Computed values

trigonal HgSnSe in P3m1 was studied in r²SCAN+rVV10, where its energy above hull (E_hull) equals 82 meV atom⁻¹, its E_coh equals 2.54 eV per atom, its DOS at the Fermi level equals 0.13 per eV per atom, its Sommerfeld constant without mass enhancement equals 0.90 mJ/(mol K²), its density equals 8.02 g/cm^3 and its spin-orbit-corrected formation energy per atom equals -0.223 eV per atom.
cubic Ca4Rh7P6 in Im-3m was studied in DFT (r2SCAN), where its energy above hull (E_hull) equals 104 meV atom⁻¹, its E_coh equals 4.93 eV per atom, its DOS at the Fermi level equals 0.42 per eV per atom, its Sommerfeld constant without mass enhancement equals 16.8 mJ/(mol K²) and its density equals 6.57 g/cm^3.
BaNi4P2 in R-3m was studied in DFT (r2SCAN), where its energy above hull (E_hull) equals 101 meV atom⁻¹, its E_coh equals 4.53 eV per atom, its DOS at the Fermi level equals 0.87 per eV per atom, its Sommerfeld constant without mass enhancement equals 14.35 mJ/(mol K²) and its density equals 6.77 g/cm^3.
Within DFT (r2SCAN), HfZrCo2 in P4/mmm is found to have an energy above hull (E_hull) of 3 meV atom⁻¹, an E_coh of 5.74 eV per atom, a DOS at the Fermi level of 0.45 per eV per atom, a Sommerfeld constant without mass enhancement of 4.20 mJ/(mol K²), a density of 9.92 g/cm^3 and a spin-orbit-corrected formation energy per atom of -0.367 eV per atom.
Within DFT (r2SCAN), orthorhombic Pt2PdGa in Fmmm is found to have an energy above hull (E_hull) of 2 meV atom⁻¹, an E_coh of 5.06 eV per atom, a DOS at the Fermi level of 0.57 per eV per atom, a Sommerfeld constant without mass enhancement of 5.36 mJ/(mol K²), a density of 15.8 g/cm^3 and a spin-orbit-corrected formation energy per atom of -0.464 eV per atom.
Within DFT (r2SCAN), CeOs2 in Fd-3m is found to have an energy above hull (E_hull) of 15 meV atom⁻¹, an E_coh of 6.96 eV per atom, a DOS at the Fermi level of 0.90 per eV per atom, a Sommerfeld constant without mass enhancement of 6.36 mJ/(mol K²), a density of 15.81 g/cm^3 and a spin-orbit-corrected formation energy per atom of -0.252 eV per atom. As measured, it has a Sommerfeld coefficient of 24 mJ/(mol K²) (C15 (MgCu2 type), polycrystal, fit 6-14 K, low-temperature upturn disregarded, specific heat).
Within DFT (r2SCAN), orthorhombic Mg3NiPt2 in Cmmm is found to have an energy above hull (E_hull) of 39 meV atom⁻¹, an E_coh of 4.17 eV per atom, a DOS at the Fermi level of 0.23 per eV per atom, a Sommerfeld constant without mass enhancement of 3.30 mJ/(mol K²), a density of 9.67 g/cm^3 and a spin-orbit-corrected formation energy per atom of -0.622 eV per atom.
Within DFT (r2SCAN), tetragonal Ba5Au2Sn in I4/mcm is found to have an energy above hull (E_hull) of 27 meV atom⁻¹, an E_coh of 3.21 eV per atom, a DOS at the Fermi level of 0.76 per eV per atom, a Sommerfeld constant without mass enhancement of 14.24 mJ/(mol K²), a density of 6.29 g/cm^3 and a spin-orbit-corrected formation energy per atom of -0.678 eV per atom.
orthorhombic CuPtSbS2 in Cmc2_1 was studied in DFT (r2SCAN), where its energy above hull (E_hull) equals 0.0 meV atom⁻¹, its E_coh equals 4.06 eV per atom, its DOS at the Fermi level equals 0.07 per eV per atom, its Sommerfeld constant without mass enhancement equals 0.80 mJ/(mol K²), its density equals 7.71 g/cm^3 and its spin-orbit-corrected formation energy per atom equals -0.451 eV per atom.
monoclinic Pd8AgAs2 in C2/m was studied in DFT (r2SCAN), where its energy above hull (E_hull) equals 38 meV atom⁻¹, its E_coh equals 4.02 eV per atom, its DOS at the Fermi level equals 0.41 per eV per atom, its Sommerfeld constant without mass enhancement equals 10.6 mJ/(mol K²) and its density equals 10.49 g/cm^3.
trigonal YAgAu2Zn2 in P-3m1 was studied in DFT (r2SCAN), where its energy above hull (E_hull) equals 1 meV atom⁻¹, its E_coh equals 3.31 eV per atom, its DOS at the Fermi level equals 0.37 per eV per atom, its Sommerfeld constant without mass enhancement equals 5.22 mJ/(mol K²), its density equals 10.76 g/cm^3 and its spin-orbit-corrected formation energy per atom equals -0.526 eV per atom.
Within DFT (r2SCAN), monoclinic Cr3NiRh6 in P2_1/m is found to have an energy above hull (E_hull) of 37 meV atom⁻¹, an E_coh of 4.88 eV per atom, a DOS at the Fermi level of 0.92 per eV per atom, a Sommerfeld constant without mass enhancement of 21.8 mJ/(mol K²) and a density of 10.45 g/cm^3.
orthorhombic Nb3FeRu2 in Cmmm was studied in DFT (r2SCAN), where its energy above hull (E_hull) equals 55 meV atom⁻¹, its E_coh equals 6.28 eV per atom, its DOS at the Fermi level equals 0.55 per eV per atom, its Sommerfeld constant without mass enhancement equals 7.80 mJ/(mol K²) and its density equals 9.61 g/cm^3.
tetragonal NiRhPd in I4mm was studied in DFT (r2SCAN), where its energy above hull (E_hull) equals 38 meV atom⁻¹, its E_coh equals 4.70 eV per atom, its DOS at the Fermi level equals 0.90 per eV per atom, its Sommerfeld constant without mass enhancement equals 6.39 mJ/(mol K²) and its density equals 11.16 g/cm^3.
Within DFT (r2SCAN), trigonal ZrNb3V8 in P3m1 is found to have an energy above hull (E_hull) of 23 meV atom⁻¹, an E_coh of 5.22 eV per atom, a DOS at the Fermi level of 1.27 per eV per atom, a Sommerfeld constant without mass enhancement of 36.0 mJ/(mol K²) and a density of 6.99 g/cm^3.
Within DFT (r2SCAN), hexagonal YRh2B in P6_222 is found to have an energy above hull (E_hull) of 44 meV atom⁻¹, an E_coh of 6.07 eV per atom, a DOS at the Fermi level of 0.50 per eV per atom, a Sommerfeld constant without mass enhancement of 4.72 mJ/(mol K²) and a density of 8.23 g/cm^3.
monoclinic ScPtGaGe in C2/m was studied in DFT (r2SCAN), where its energy above hull (E_hull) equals 68 meV atom⁻¹, its E_coh equals 4.95 eV per atom, its DOS at the Fermi level equals 0.40 per eV per atom, its Sommerfeld constant without mass enhancement equals 3.80 mJ/(mol K²), its density equals 9.37 g/cm^3 and its spin-orbit-corrected formation energy per atom equals -0.831 eV per atom.
tetragonal SrLa2Ga2 in P4/mbm was studied in DFT (r2SCAN), where its energy above hull (E_hull) equals 71 meV atom⁻¹, its E_coh equals 3.55 eV per atom, its DOS at the Fermi level equals 0.72 per eV per atom, its Sommerfeld constant without mass enhancement equals 8.55 mJ/(mol K²) and its density equals 5.39 g/cm^3.
tetragonal CaSc4Cu5 in P4/mmm was studied in DFT (r2SCAN), where its energy above hull (E_hull) equals 26 meV atom⁻¹, its E_coh equals 3.98 eV per atom, its DOS at the Fermi level equals 0.60 per eV per atom, its Sommerfeld constant without mass enhancement equals 14.2 mJ/(mol K²) and its density equals 5.01 g/cm^3.
Within DFT (r2SCAN), tetragonal Ca2Rh5ZnB2 in P4/mbm is found to have an energy above hull (E_hull) of 13 meV atom⁻¹, an E_coh of 5.12 eV per atom, a DOS at the Fermi level of 0.33 per eV per atom, a Sommerfeld constant without mass enhancement of 7.7 mJ/(mol K²) and a density of 8.18 g/cm^3.
orthorhombic TaWNi6 in Pmm2 was studied in DFT (r2SCAN), where its energy above hull (E_hull) equals 0.0 meV atom⁻¹, its E_coh equals 5.69 eV per atom, its DOS at the Fermi level equals 0.56 per eV per atom, its Sommerfeld constant without mass enhancement equals 10.56 mJ/(mol K²), its density equals 12.64 g/cm^3 and its spin-orbit-corrected formation energy per atom equals -0.206 eV per atom.
Within DFT (r2SCAN), orthorhombic TiNb3B4 in Pmm2 is found to have an energy above hull (E_hull) of 0.0 meV atom⁻¹, an E_coh of 6.96 eV per atom, a DOS at the Fermi level of 0.25 per eV per atom, a Sommerfeld constant without mass enhancement of 4.72 mJ/(mol K²) and a density of 6.85 g/cm^3.
tetragonal Mg2Ru2Sn in P4/mbm was studied in DFT (r2SCAN), where its energy above hull (E_hull) equals 86 meV atom⁻¹, its E_coh equals 3.94 eV per atom, its DOS at the Fermi level equals 0.56 per eV per atom, its Sommerfeld constant without mass enhancement equals 6.60 mJ/(mol K²), its density equals 6.72 g/cm^3 and its spin-orbit-corrected formation energy per atom equals -0.088 eV per atom.
tetragonal Sm2Ru3Si5 in P4/mnc was studied in DFT (r2SCAN), where its energy above hull (E_hull) equals 0.0 meV atom⁻¹, its DOS at the Fermi level equals 0.26 per eV per atom, its Sommerfeld constant without mass enhancement equals 6.2 mJ/(mol K²) and its density equals 7.50 g/cm^3.